Simulation summary

At the r2SCAN + SOC level, holes in CuIn4SbS8 (R3m) (remark: The undoped crystal's own electrons and holes change the coefficient by 10 μV/K or more up to 10²⁰ per cm³ at 300 K, up to 10²⁰ at 600 K and up to 10²¹ at 900 K, and the second set's often at heavier doping and lower temperature too. Those values, of which some even have their sign reversed, hang on the gap, and on giving electrons and holes the same relaxation time. r2SCAN usually makes a gap too narrow. HSE06 gives these bands a gap of 0.36 eV) shows a 300 K Seebeck coefficient when doped to 1e+18 carriers per cubic centimeter of -25 μV K⁻¹, a 300 K Seebeck coefficient when doped to 1e+19 carriers per cubic centimeter of 38 μV K⁻¹, a 300 K Seebeck coefficient when doped to 1e+20 carriers per cubic centimeter of 228 μV K⁻¹ and a 300 K Seebeck coefficient when doped to 1e+21 carriers per cubic centimeter of 71 μV K⁻¹. At the HSE06 + SOC level, electrons in Ag3Sc3TiS8 (R-3m) shows a 300 K Seebeck coefficient when doped to 1e+18 carriers per cubic centimeter of -705 μV K⁻¹, a 300 K Seebeck coefficient when doped to 1e+19 carriers per cubic centimeter of -507 μV K⁻¹, a 300 K Seebeck coefficient when doped to 1e+20 carriers per cubic centimeter of -313 μV K⁻¹ and a 300 K Seebeck coefficient when doped to 1e+21 carriers per cubic centimeter of -133 μV K⁻¹. At the r2SCAN + SOC level, free holes in Ba₂Zn₂O₂TeSe (P3m1) shows a 300 K Seebeck coefficient when doped to 1e+18 carriers per cubic centimeter of 425 μV K⁻¹, a 300 K Seebeck coefficient when doped to 1e+19 carriers per cubic centimeter of 227 μV K⁻¹ and a 300 K Seebeck coefficient when doped to 1e+20 carriers per cubic centimeter of 54 μV K⁻¹. According to r2SCAN + SOC, holes in Rb2KHoF6 (Fm-3m) (remark: The holes are so heavy that they may hop rather than move in bands, which the calculation assumes) has a 300 K Seebeck coefficient when doped to 1e+18 carriers per cubic centimeter of 832 μV K⁻¹, a 300 K Seebeck coefficient when doped to 1e+19 carriers per cubic centimeter of 633 μV K⁻¹, a 300 K Seebeck coefficient when doped to 1e+20 carriers per cubic centimeter of 436 μV K⁻¹ and a 300 K Seebeck coefficient when doped to 1e+21 carriers per cubic centimeter of 244 μV K⁻¹. According to HSE06 + SOC, electrons in Mg3Sn2O7 (Cmc21) has a 300 K Seebeck coefficient when doped to 1e+18 carriers per cubic centimeter of -348 μV K⁻¹, a 300 K Seebeck coefficient when doped to 1e+19 carriers per cubic centimeter of -164 μV K⁻¹ and a 300 K Seebeck coefficient when doped to 1e+20 carriers per cubic centimeter of -46 μV K⁻¹. At the HSE06 + SOC level, mobile electrons in ZnC₈O₄F₄·4H₂O (P1̄) (remark: The electrons are so heavy that they may hop rather than move in bands, which the calculation assumes) shows a 300 K Seebeck coefficient when doped to 1e+18 carriers per cubic centimeter of -680 μV K⁻¹, a 300 K Seebeck coefficient when doped to 1e+19 carriers per cubic centimeter of -482 μV K⁻¹, a 300 K Seebeck coefficient when doped to 1e+20 carriers per cubic centimeter of -285 μV K⁻¹ and a 300 K Seebeck coefficient when doped to 1e+21 carriers per cubic centimeter of -98 μV K⁻¹. According to HSE06 + SOC, electrons in BaRh2Ge2 (I4/mmm) has a 300 K Seebeck coefficient when doped to 1e+18 carriers per cubic centimeter of 1 μV K⁻¹, a 300 K Seebeck coefficient when doped to 1e+19 carriers per cubic centimeter of 1 μV K⁻¹, a 300 K Seebeck coefficient when doped to 1e+20 carriers per cubic centimeter of 1 μV K⁻¹ and a 300 K Seebeck coefficient when doped to 1e+21 carriers per cubic centimeter of 0 μV K⁻¹. According to r2SCAN + SOC, mobile electrons in Cs₃(B₁₂H₁₂)Br (R3̄m) has a 300 K Seebeck coefficient when doped to 1e+18 carriers per cubic centimeter of -381 μV K⁻¹, a 300 K Seebeck coefficient when doped to 1e+19 carriers per cubic centimeter of -192 μV K⁻¹ and a 300 K Seebeck coefficient when doped to 1e+20 carriers per cubic centimeter of -62 μV K⁻¹. According to HSE06 + SOC, mobile electrons in Ag₂BeGeO₄ (I4̄) has a 300 K Seebeck coefficient when doped to 1e+18 carriers per cubic centimeter of -358 μV K⁻¹, a 300 K Seebeck coefficient when doped to 1e+19 carriers per cubic centimeter of -173 μV K⁻¹ and a 300 K Seebeck coefficient when doped to 1e+20 carriers per cubic centimeter of -49 μV K⁻¹. At the r2SCAN + SOC level, free holes in Sn₂Sb₂Te₅ (P3̄m1) (remark: The undoped crystal's own electrons and holes change the coefficient by 10 μV/K or more up to 10¹⁸ per cm³ at 300 K, up to 10¹⁹ at 600 K and up to 10²⁰ at 900 K, and the second set's often at heavier doping and lower temperature too. Those values hang on the gap, and on giving electrons and holes the same relaxation time. r2SCAN usually makes a gap too narrow. HSE06 gives these bands a gap of 0.15 eV) shows a 300 K Seebeck coefficient when doped to 1e+18 carriers per cubic centimeter of 255 μV K⁻¹, a 300 K Seebeck coefficient when doped to 1e+19 carriers per cubic centimeter of 263 μV K⁻¹ and a 300 K Seebeck coefficient when doped to 1e+20 carriers per cubic centimeter of 135 μV K⁻¹. At the r2SCAN + SOC level, holes in CaS2O7 (P-1) (remark: The holes are so heavy that they may hop rather than move in bands, which the calculation assumes) shows a 300 K Seebeck coefficient when doped to 1e+18 carriers per cubic centimeter of 750 μV K⁻¹, a 300 K Seebeck coefficient when doped to 1e+19 carriers per cubic centimeter of 551 μV K⁻¹, a 300 K Seebeck coefficient when doped to 1e+20 carriers per cubic centimeter of 353 μV K⁻¹ and a 300 K Seebeck coefficient when doped to 1e+21 carriers per cubic centimeter of 151 μV K⁻¹. At the r2SCAN + SOC level, free holes in K₂PdH₄ (I4/mmm) (remark: The holes are so heavy that they may hop rather than move in bands, which the calculation assumes) shows a 300 K Seebeck coefficient when doped to 1e+18 carriers per cubic centimeter of 801 μV K⁻¹, a 300 K Seebeck coefficient when doped to 1e+19 carriers per cubic centimeter of 602 μV K⁻¹, a 300 K Seebeck coefficient when doped to 1e+20 carriers per cubic centimeter of 404 μV K⁻¹ and a 300 K Seebeck coefficient when doped to 1e+21 carriers per cubic centimeter of 209 μV K⁻¹. According to r2SCAN + SOC, free holes in Ba₂CdB₆O₁₂ (R3̄) has a 300 K Seebeck coefficient when doped to 1e+18 carriers per cubic centimeter of 735 μV K⁻¹, a 300 K Seebeck coefficient when doped to 1e+19 carriers per cubic centimeter of 536 μV K⁻¹, a 300 K Seebeck coefficient when doped to 1e+20 carriers per cubic centimeter of 338 μV K⁻¹ and a 300 K Seebeck coefficient when doped to 1e+21 carriers per cubic centimeter of 140 μV K⁻¹. According to HSE06 + SOC, free holes in BaH₂ (barium hydride) (Pnma) has a 300 K Seebeck coefficient when doped to 1e+18 carriers per cubic centimeter of 607 μV K⁻¹, a 300 K Seebeck coefficient when doped to 1e+19 carriers per cubic centimeter of 409 μV K⁻¹, a 300 K Seebeck coefficient when doped to 1e+20 carriers per cubic centimeter of 214 μV K⁻¹ and a 300 K Seebeck coefficient when doped to 1e+21 carriers per cubic centimeter of 57 μV K⁻¹. According to HSE06 + SOC, free holes in BaZnTiSe₄ (P4/nbm) has a 300 K Seebeck coefficient when doped to 1e+18 carriers per cubic centimeter of 544 μV K⁻¹, a 300 K Seebeck coefficient when doped to 1e+19 carriers per cubic centimeter of 347 μV K⁻¹, a 300 K Seebeck coefficient when doped to 1e+20 carriers per cubic centimeter of 163 μV K⁻¹ and a 300 K Seebeck coefficient when doped to 1e+21 carriers per cubic centimeter of 45 μV K⁻¹. According to r2SCAN + SOC, mobile electrons in Ruddlesden-Popper barium orthostannate has a 300 K Seebeck coefficient when doped to 1e+18 carriers per cubic centimeter of -376 μV K⁻¹, a 300 K Seebeck coefficient when doped to 1e+19 carriers per cubic centimeter of -188 μV K⁻¹ and a 300 K Seebeck coefficient when doped to 1e+20 carriers per cubic centimeter of -57 μV K⁻¹.